compound	space group	case	theory	remark	substitutional energy [eV]
ordered Cd₀.₅Zn₀.₅Se	I4̄2d, #122	S substituting for Se (S_Se), 1 in every 16 substituted	DFT-HSE06	doubtful: it includes the strain energy of another functional's geometry	-0.07
SnSb₂Te₄	R3̄m, #166	Pb substituting for Sn (Pb_Sn), 1 in every 4 substituted	r2SCAN+rVV10+SOC	doubtful: it includes the strain energy of another functional's geometry	-0.18
YScInAl	P4mm, #99	Hg substituting for In (Hg_In), 1 in every 8 substituted	DFT-PBEsol	-	-0.13
LaZrSi	P4/nmm, #129	Ta substituting for Zr (Ta_Zr), 1 in every 8 substituted	DFT-r2SCAN	-	0.43
Zr₂PtAu₃	P4mm, #99	Mo substituting for Zr (Mo_Zr) (next to 6 Au and 4 Pt), 1 in every 8 substituted	DFT-r2SCAN	-	3.32
Ti₂PBi	P6₃/mmc, #194	C substituting for P (C_P), 1 in every 8 substituted	SevenNet-0 (machine-learned potential)	-	0.62
Sr₂SnO₄	P4₂/ncm, #138	Pd substituting for Sn (Pd_Sn), 1 in every 4 substituted	MACE-MPA-0 (machine-learned potential)	-	4.37
Chevrel-phase Mo₃Se₄	-	I substituting for Se (I_Se) (3-fold site), 1 in every 16 substituted	DFT-HSE06	-	0.04